Simulation summary

With optB88-vdW, we obtain for K2AgAuTe2 (P-6m2) a unit cell volume (6 atoms) of 191.8 Å³.

Calculations on BaMg2AgSi (I4mm) with SevenNet-0 (machine-learned potential) yield a cell volume V (Z = 2) of 258.7 Å³.